Simulation summary

Calculations on MgPt₅P in P4/mmm with r2SCAN yield an ωp of 4.38 eV, a square root of the mean-square Fermi velocity of 5.31 ×10⁵ m/s, an interconnect figure of merit ρλ of 15.3 ×10⁻¹⁶ Ω m², a lowest plasma frequency ωp of 4.27 eV, a maximum plasma frequency of 4.44 eV and a ρλ along the most favorable axis of 15.2 ×10⁻¹⁶ Ω m².

Calculations on PtO2(O2) in C2/m with r2SCAN+rVV10 yield a Bader volume averaged over Pt sites of 13.7 Å^3 and a Bader volume averaged over O sites of 13.0 Å^3.

Calculations on half-Heusler ZrIrAs in F-43m with r2SCAN yield a cell length a of 6.124 Å, a crystallographic density Dx of 10.37 g cm⁻³ and an avg. NN distance rNN of 2.652 Å.

Calculations on a N(O) center in Ba₂CaPd₃O₆ in Fmmm (site 16m at 0 0.12 0.19) with r2SCAN with HSE06 band edges yield a luminescence band width at 300 K for capture of an electron by the defect with charge 0 of 0.44 eV.

With r2SCAN+rVV10, we obtain for vacancy-ordered double perovskite Rb₂PdCl₆ in Fm3̄m (remark: without LO-TO splitting) a highest Γ-point phonon frequency of 341 cm-1.

Calculations on CsIOF4 in Pnma with r2SCAN yield a F_vib(50 K) of 43 meV atom⁻¹, a F_vib(100 K) of 37 meV atom⁻¹, a F_vib(200 K) of 15 meV atom⁻¹, a F_vib(298 K) of -16 meV atom⁻¹, a F_vib(600 K) of -152 meV atom⁻¹ and a F_vib(1000 K) of -390 meV atom⁻¹.

With r2SCAN with HSE06 band edges, we obtain for a Clᵢ center in α-CuAlCl₄ (in the growth that favours it most) (remark: further charges may be stable) a formation energy at the VBM for charge state 0 of 1.07 eV and a formation energy at the VBM for charge state -1 of 3.16 eV.

Calculations on M'-LuTaO₄ with HSE06 yield a calculated Eg^dir of 6.10 eV and a calculated band gap with SOC of 5.72 eV.

With HSE06, we obtain for MgMnP in P4/nmm a calculated bandgap of 0.0 eV.

Calculations on TaReTe4 in Amm2 with rev-vdW-DF2 yield an atomic volume of 26 Å^3/atom.

Calculations on BaBeNpS₄ in P2₁/m with r2SCAN yield a Bader volume averaged over Ba sites of 26.5 Å^3, a Bader volume averaged over Be sites of 1.9 Å^3, a Bader volume averaged over Np sites of 19.0 Å^3 and a Bader volume averaged over S sites of 28.0 Å^3.

With r2SCAN+rVV10, we obtain for La₃Bi₂S in P3̄m1 (remark: metallic, and in good metals electrons carry most of the heat) a K/G of 1.78, a compressional wave velocity of 3.81 km s⁻¹, a S-wave velocity VS of 2.16 km s⁻¹, a mean sound velocity vm of 2.40 km s⁻¹, a TD of 224 K and a minimum lattice thermal conductivity of 0.44 W/m-K.